Cu2Ga4P2Se3S (C2) / DFT-PBEsol / volume of the unit cell (24 atoms) 490.8 Å³
CoNiBe2 (P4/mmm) / DFT-r2SCAN / unit cell volume 34.16 Å³ / number of formula units Z 1
PtRuGeSi (Pm) / DFT-r2SCAN / unit-cell volume 118.5 Å³ / number of atoms in the cell 8 / volume per atom 14.82 Å³
RbYSe2 (rubidium yttrium selenide) (R-3m) / DFT-PBEsol / unit-cell volume (hexagonal axes) 355.6 Å³ / number of formula units Z 3
antimony sulfobromide (SbSBr) (Pnma) / revPBE+D3 / unit cell volume 302.8 Å³ / number of atoms in the cell 12 / volume per atom 25.23 Å³
TaAu (P4/nmm) / DFT-HSE06 / conventional cell volume 70.33 Å³ / number of formula units Z 2
fcc calcium / DFT-r2SCAN / unit cell volume (4 atoms) 172.2 Å³
Ga2Al2GeO8 (C2/m) / DFT-PBEsol / volume of the unit cell 267.5 Å³ / number of formula units Z 2
SrNi2Ge2 (strontium nickel germanide) (I4/mmm) / optB88-vdW / cell volume 181.8 Å³ / number of formula units Z 2
Sc4Ti3N7 (R-3) / DFT-r2SCAN / volume of the conventional unit cell (hexagonal axes, Z = 6) 875.3 Å³
sulvanite-type Cu3TaS4 (P-43m) / DFT-HSE06 / conventional cell volume (Z = 1) 173.4 Å³
Ta4Co4Si7 (I4/mmm) / DFT-r2SCAN / volume of the conventional unit cell 765.0 Å³ / number of formula units Z 4
Sr3Zn4Si2 (C2/m) / DFT-PBEsol / unit-cell volume (Z = 2) 420.9 Å³
sodium diselenide (Na2Se2) (P6_3/mmc) / r²SCAN+rVV10 / unit cell volume (Z = 2) 197.7 Å³
Sc-Cu-Ga compound ScCu9Ga2 (R-3m) / DFT-r2SCAN / unit cell volume (hexagonal axes) 478.4 Å³ / number of atoms in the cell 36
CaGaSiH (P3m1) / DFT-r2SCAN / unit cell volume (Z = 1) 68.24 Å³ / volume per atom 17.06 Å³
Tl2Hg3Te4 (thallium mercury telluride) (C2/c) / revPBE+D3 / unit cell volume (Z = 4) 1116 Å³
SrPtCuGe2 (strontium platinum copper germanide) (I-4m2) / DFT-r2SCAN / unit cell volume (10 atoms) 192.7 Å³ / volume per atom 19.27 Å³
Hf2Zr3C2N3 (I4/mmm) / DFT-r2SCAN / conventional cell volume (20 atoms) 244.8 Å³
Ta2Mo9 (P-1) / EAM (force field) / unit-cell volume (11 atoms) 175.7 Å³
Mg-Sc-Cu compound Mg3Sc3Cu2 (P-62m) / DFT-r2SCAN / unit cell volume 160.9 Å³ / number of atoms in the cell 8
Zn3P2S8 (P-4n2) / revTPSS / conventional cell volume (26 atoms) 558.5 Å³ / volume per atom 21.48 Å³
Zr-Cu-Al compound ZrCuAl2 (Cmcm) / DFT-r2SCAN / conventional cell volume (16 atoms) 259.2 Å³
Ta-Ni-Pd-Au compound TaNiPd4Au4 (Amm2) / DFT-r2SCAN / unit cell volume (Z = 2) 313.8 Å³